Crystal	Symmetry	Case	Theory	Remark	Result
CaGe0.5Sn0.5	Cmcm	random alloy	r²SCAN	-	mixing enthalpy ΔH_mix 21.8 meV per atom; interaction parameter Ω 0.174 eV per shared site; crystal density 4.10 g/cc; excess volume relative to Vegard's law 0.5 %
Ca1.5Y0.5Ru2O7	Fd-3m	random solid solution	r²SCAN	-	mixing enthalpy ΔH_mix -22.7 meV per atom; interaction parameter Ω -0.665 eV per shared site; net spin magnetic moment per atom 0.00 μ_B/atom; crystal density 5.26 g/cc; excess volume relative to Vegard's law 0.0 %
Mg0.125Zn0.875V2O4	I41/a	random solid solution	r²SCAN+U	-	mixing enthalpy ΔH_mix -0.2 meV per atom; interaction parameter Ω -0.015 eV per shared site; net spin magnetic moment per atom 0.00 μ_B/atom; crystal density 5.04 g/cc; excess volume relative to Vegard's law 0.0 %
Cu2Ge0.733Sn0.267Te3	Imm2	random solid solution	r²SCAN+rVV10	-	mixing enthalpy ΔH_mix 1.7 meV per atom; interaction parameter Ω 0.052 eV per shared site; crystal density 6.13 g/cc; excess volume relative to Vegard's law 0.0 %
Cu3As0.25Sb0.75Se4	I-42m	random alloy	r²SCAN	-	mixing enthalpy ΔH_mix 1.1 meV per atom; interaction parameter Ω 0.047 eV per shared site; crystal density 5.73 g/cc; excess volume relative to Vegard's law 0.0 %
Pt3Ge0.5Ga0.5	I4/mcm	random alloy	r²SCAN	The cell didn't keep the structure that is given, since the atoms of one kind of site moved 0.10 Å together, so its values are those of a distorted form	mixing enthalpy ΔH_mix -6.8 meV per atom; interaction parameter Ω -0.109 eV per shared site; crystal density 18 g/cc; excess volume relative to Vegard's law 0.1 %
Cd0.875Zn0.125GeAs2	I-42d	random alloy	r²SCAN+rVV10	-	mixing enthalpy ΔH_mix 4.0 meV per atom; interaction parameter Ω 0.146 eV per shared site; crystal density 5.55 g/cc; excess volume relative to Vegard's law 0.0 %
HfSe0.222S1.778	P-3m1	random solid solution	r²SCAN+rVV10	-	mixing enthalpy ΔH_mix 1.3 meV per atom; interaction parameter Ω 0.019 eV per shared site; crystal density 6.16 g/cc; excess volume relative to Vegard's law 0.3 %